Computed values

SnTa2MoSe3S3 in P-1, #2 | r²SCAN | unit cell volume: 439.0 Å³ | number of atoms in the cell: 20
Rb2Al3 in I4/mmm, #139 | MACE-MPA-0 (machine-learned potential) | unit cell volume (Z = 4): 640.5 Å³ | volume per atom: 32.02 Å³
ordered Cd0.5Zn0.5Te in Cm, #8 | PET-MAD-S 1.6+D3(BJ) (machine-learned potential) | unit cell volume: 498.4 Å³ | number of atoms in the cell: 16 | volume per atom: 31.15 Å³
RbLaAu4O8 in I-4, #82 | GGA-PBEsol | unit cell volume (Z = 2): 401.7 Å³
Sc2Pd2HgAu in Amm2, #38 | HSE | unit cell volume: 216.7 Å³ | number of formula units Z: 2
cotunnite-type CaH2 in Pnma, #62 | PET-OMat-S (machine-learned potential) | unit cell volume (Z = 4): 142.5 Å³ | volume per atom: 11.88 Å³
Bi3Rh3O11 in Pn-3, #201 | r²SCAN | unit cell volume: 808.5 Å³ | number of atoms in the cell: 68
Mo5Ge3 in I4/mcm, #140 | GGA-PBE | unit cell volume: 488.7 Å³ | number of formula units Z: 4
TmIn3 in Pm-3m, #221 | HSEsol | unit cell volume: 93.16 Å³ | number of atoms in the cell: 4
Cu in Fm-3m | SevenNet-0 (machine-learned potential) | unit cell volume: 47.15 Å³ | number of atoms in the cell: 4
Sn3Si2Ge2C3 in Cm, #8 | r2SCAN+D3(BJ)-ATM | unit cell volume (Z = 2): 338.7 Å³ | volume per atom: 16.93 Å³
Li3PbBi3ZnCl16 in P2 | r2SCAN+rVV10 | unit cell volume: 574.1 Å³ | number of atoms in the cell: 24
MnCoF2Cl2 in Cmmm, #65 | MACE-MPA-0 (machine-learned potential) | unit cell volume: 212.9 Å³ | number of atoms in the cell: 12 | volume per atom: 17.75 Å³
CuSiS2Se in C2/m | r2SCAN+rVV10 | unit cell volume (20 atoms): 412.4 Å³ | volume per atom: 20.62 Å³
Pt2Se3Te in P3m1, #156 | vdW-DF-cx | unit cell volume: 126.1 Å³ | number of formula units Z: 1
WPd9Au2 in I4/mmm, #139 | MACE-MPA-0 (machine-learned potential) | unit cell volume (48 atoms): 757.8 Å³
Zr2Ta2SiGe in Cmcm, #63 | GGA-PBEsol (remark: doubtful: it relaxed to a cell whose proportions differ from the given one's by over 8%) | unit cell volume: 431.4 Å³ | number of formula units Z: 4
CuAl3 in Pm-3m | DFT-LDA | unit cell volume: 57.62 Å³ | number of atoms in the cell: 4
TiPt2 in I4/mmm, #139 | r²SCAN | unit cell volume (6 atoms): 93.46 Å³ | volume per atom: 15.58 Å³
Cu5MoO4 in C2/c, #15 | r²SCAN | unit cell volume: 627.6 Å³ | number of formula units Z: 4
MgLuCu2 in Fm-3m, #225 | SevenNet-l3i5 (machine-learned potential) | unit cell volume: 275.2 Å³ | number of formula units Z: 4 | volume per atom: 17.20 Å³
IrNiGe2Si2 in R-3m, #166 | MACE-MPA-0 (machine-learned potential) | unit cell volume (hexagonal axes, 18 atoms): 280.5 Å³
SrZn2As2 in I4/mmm | HSE | unit cell volume (Z = 2): 220.2 Å³
TaRuAl in I4mm | PET-MAD-S 1.6 (machine-learned potential) | unit cell volume (6 atoms): 90.93 Å³
Sc2Zr2O7 in Fd-3m | GGA-PBEsol | unit cell volume (Z = 8): 1045 Å³ | volume per atom: 11.87 Å³
HfNiRh2 in P4/mmm, #123 | r²SCAN | unit cell volume (4 atoms): 57.36 Å³
B2 NiAl | GGA-PBE | unit cell volume (Z = 1): 24.22 Å³
MgGeO3 in Cm, #8 | r²SCAN | unit cell volume (Z = 4): 215.5 Å³ | volume per atom: 10.77 Å³
Zn2Ge3O8 in Cc | r²SCAN | unit cell volume (52 atoms): 526.8 Å³
Ra2BiF7 in Cm, #8 | r²SCAN | unit cell volume: 369.8 Å³ | number of formula units Z: 2
Cs3PrSb2O6 in P-3m1, #164 | r2SCAN+rVV10 | unit cell volume: 272.9 Å³ | number of formula units Z: 1 | volume per atom: 22.74 Å³
wolframite-type GaTaO4 in P2/c | r²SCAN | unit cell volume (12 atoms): 128.0 Å³